Simulation summary

SiO2(001) (P41212)/tetragonal TeO2(100) heterostructure / r2SCAN+rVV10 with HSE06 band edges / valence band offset of SiO2 with respect to TeO2: -2.12 eV / conduction band offset of SiO2 with respect to TeO2: 1.31 eV
P63/mmc MoS2(0001) on P63mc PbI2(0001) [4H polytype] / r2SCAN+rVV10 with HSE06 band edges / valence band offset of MoS2 with respect to PbI2: 1.02 eV